Simulation summary

Task: estimate the DFT (LDA) result for a Hg_Zn center (site 1 of 2) in CdZn2S3 (space group R3m) (1/8 substitution).
Answer: computed widest gap in the density of states around EF 1.039 eV and computed ε(lowest unoccupied) − ε(highest occupied) 1.039 eV

Q: What does hybrid DFT (HSE06) give for an O_F center (site 2 of 4) in BaBr2F8 (space group I-4) (1/32 substitution)?
A: The computed widest gap in the density of states around EF is 2.793 eV, the computed ε(lowest unoccupied) − ε(highest occupied) is 2.612 eV, the total spin moment ms of the cell is 1 μ_B and the largest local spin magnetic moment μ_spin is 0.497 μ_B.

Task: estimate the hybrid DFT (HSE06) result for Fr2ZnF4 (space group I4/mmm).
Answer: computed widest gap in the density of states around EF 6.391 eV and computed ε(lowest unoccupied) − ε(highest occupied) 6.391 eV

Task: estimate the hybrid DFT (HSE06) result for a neutral Vac_Cl center (site 3 of 3) in CuFeCl3Br (space group P1) (cell size N_atoms = 24) (remark: doubtful).
Answer: computed widest gap in the density of states around EF 1.395 eV

Q: What does hybrid DFT (HSE06) give for a neutral Vac_Al center (site 5 of 6) in ordered AlP0.875As0.125 (space group Amm2) (cell size N_atoms = 32) (remark: doubtful: the cell, or its vacuum, may be too small for this result)?
A: The computed widest gap in the density of states around EF is 1.305 eV.

Task: estimate the hybrid DFT (HSE06) result for KLaIn2Cl6 (space group R3).
Answer: computed widest gap in the density of states around EF 4.333 eV and computed ε(lowest unoccupied) − ε(highest occupied) 4.333 eV

Task: estimate the r²SCAN+D3(BJ)-ATM result for a neutral Vac_O center in Cs2OsO2F4 (space group C2/m) (cell size N_atoms = 36).
Answer: computed widest gap in the density of states around EF 0.905 eV and computed ε(lowest unoccupied) − ε(highest occupied) 0.260 eV

Task: estimate the hybrid DFT (HSE06) result for MgZn6S3Te4 (space group Cm).
Answer: computed widest gap in the density of states around EF 1.990 eV and computed ε(lowest unoccupied) − ε(highest occupied) 1.990 eV

Q: What does hybrid DFT (HSE06) give for Sn substituting for Al in WAlO4 (space group C2/m) (1 in 8) (remark: doubtful: the cells may differ in a second way, such as a distortion that only some of them made, so their differences needn't come from the stated change)?
A: The computed widest gap in the density of states around EF is 2.100 eV and the computed ε(lowest unoccupied) − ε(highest occupied) is 0.000 eV.

Q: What does hybrid DFT (HSE06) give for Rb2LaNb2O7Cl (space group P4/mmm)?
A: The computed widest gap in the density of states around EF is 2.930 eV and the computed ε(lowest unoccupied) − ε(highest occupied) is 2.930 eV.

Q: What does DFT (LDA) give for a Cu_W center in cubic WO3 (with 25% copper)?
A: The computed widest gap in the density of states around EF is 1.588 eV.
Experiment gives undoped WO3 (phase not stated) a band gap of 2.8 eV (orthorhombic).

Task: estimate the r²SCAN+rVV10 result for a neutral F_i center in La2H2Cl3I (space group P3m1) (cell size N_atoms = 32) (remark: doubtful).
Answer: computed widest gap in the density of states around EF 3.446 eV

Q: What does DFT (LDA) give for a neutral Vac_F center in Na2ThF6 (space group P-31m) (cell size N_atoms = 27)?
A: The computed widest gap in the density of states around EF is 5.474 eV and the computed ε(lowest unoccupied) − ε(highest occupied) is 0.123 eV.

Q: What does optB88-vdW give for a Se_As center in IrAsTe (space group P213) (1/8 substitution)?
A: The computed widest gap in the density of states around EF is 0.641 eV and the computed ε(lowest unoccupied) − ε(highest occupied) is 0.000 eV.

Q: What does hybrid DFT (HSE06) give for a P_Te center in Cu2CdGeSe3Te (space group Cm) (1/4 substitution)?
A: The computed widest gap in the density of states around EF is 0.760 eV and the computed ε(lowest unoccupied) − ε(highest occupied) is 0.000 eV.

Q: What does DD-r²SCANH give for a Ge_Ni center in 2H-BaNiO3 (1/6 substitution)?
A: The computed widest gap in the density of states around EF is 3.628 eV and the computed ε(lowest unoccupied) − ε(highest occupied) is 3.628 eV.

Task: estimate the hybrid DFT (HSE06) result for MgCd5Zn6S9Se3 (space group Cm) (close pair).
Answer: computed widest gap in the density of states around EF 1.635 eV, computed ε(lowest unoccupied) − ε(highest occupied) 1.635 eV and defect pairing energy (negative when pairing is favourable) 0.022 eV

Task: estimate the DFT (PBEsol) result for a neutral Va_Cl center in CsCrVCl6 (space group P312) (cell size N_atoms = 27).
Answer: computed widest gap in the density of states around EF 0.303 eV and computed ε(lowest unoccupied) − ε(highest occupied) 0.221 eV

Q: What does DD-PBE0 give for cinnabar-type HgSe (space group P3221)?
A: The computed widest gap in the density of states around EF is 1.367 eV and the computed ε(lowest unoccupied) − ε(highest occupied) is 1.367 eV.
In the lab, HgSe (F-43m) shows a band gap of 0.0 eV (zero-gap material).

Q: What does HISS give for P substituting for S in Ag2Cu2TiS4 (space group I-42m) (1 in 16)?
A: The computed widest gap in the density of states around EF is 1.630 eV, the computed ε(lowest unoccupied) − ε(highest occupied) is 0.690 eV, the total spin moment ms of the cell is 1 μ_B and the largest local spin magnetic moment μ_spin is 0.243 μ_B.

Task: estimate the hybrid DFT (HSE06) result for InSiTe3 (space group P-31m).
Answer: computed widest gap in the density of states around EF 0.967 eV and computed ε(lowest unoccupied) − ε(highest occupied) 0.967 eV

Q: What does DFT (r2SCAN) give for a neutral Vac_Cs center in Cs2CuAuCl2Br4 (space group I4/mmm) (cell size N_atoms = 30) (remark: doubtful: the moment doesn't fit the electron count, so bands are partly filled on this k-mesh)?
A: The computed widest gap in the density of states around EF is 1.770 eV and the computed ε(lowest unoccupied) − ε(highest occupied) is 0.000 eV.

Task: estimate the r²SCAN+D3(BJ)-ATM result for a Ca_Zn center in wurtzite ZnSe (space group P63mc) (1/24 substitution).
Answer: computed widest gap in the density of states around EF 1.991 eV and computed ε(lowest unoccupied) − ε(highest occupied) 1.991 eV
Measurements on undoped ZnSe (wurtzite, P63mc) find a band gap of 2.8 eV.

Q: What does M06-SX give for half-Heusler TiPdGe?
A: The computed widest gap in the density of states around EF is 0.975 eV and the computed ε(lowest unoccupied) − ε(highest occupied) is 0.975 eV.

Q: What does hybrid DFT (HSE06) give for a neutral Vac_As center (site 2 of 4) in InGa6As7 (space group I-4m2) (cell size N_atoms = 28)?
A: The computed widest gap in the density of states around EF is 0.689 eV and the computed ε(lowest unoccupied) − ε(highest occupied) is 0.000 eV.

Q: What does hybrid DFT (HSE06) give for Ga4Al4As7Sb (space group Cm)?
A: The computed widest gap in the density of states around EF is 1.400 eV and the computed ε(lowest unoccupied) − ε(highest occupied) is 1.400 eV.

Q: What does DFT (PBEsol) give for a K_Cs center in Cs2PdHgCl6 (space group I4/mmm) (1/6 substitution)?
A: The computed widest gap in the density of states around EF is 0.965 eV and the computed ε(lowest unoccupied) − ε(highest occupied) is 0.965 eV.

Task: estimate the DFT (r2SCAN) result for a Pd_Pt center (site 2 of 2) in PtSi3As2 (space group P1) (1/6 substitution).
Answer: computed widest gap in the density of states around EF 0.390 eV and computed ε(lowest unoccupied) − ε(highest occupied) 0.390 eV

Task: estimate the hybrid DFT (HSE06) result for LiBC4N4 (space group P-43m).
Answer: computed widest gap in the density of states around EF 8.095 eV and computed ε(lowest unoccupied) − ε(highest occupied) 8.095 eV

Task: estimate the DFT (PBEsol) result for a neutral Vac_Se center (site 2 of 3) in Zn7S4Se3 (space group Cm) (cell size N_atoms = 28).
Answer: computed widest gap in the density of states around EF 1.571 eV and computed ε(lowest unoccupied) − ε(highest occupied) 1.571 eV

Task: estimate the DFT (LDA) result for a sheet of Zr3S2Se4.
Answer: computed widest gap in the density of states around EF 0.576 eV and computed ε(lowest unoccupied) − ε(highest occupied) 0.576 eV

Q: What does PBE0 give for a neutral Se_i center in Rb2SeF4Br2 (space group I4/mmm) (cell size N_atoms = 36)?
A: The computed widest gap in the density of states around EF is 3.219 eV and the computed ε(lowest unoccupied) − ε(highest occupied) is 3.219 eV.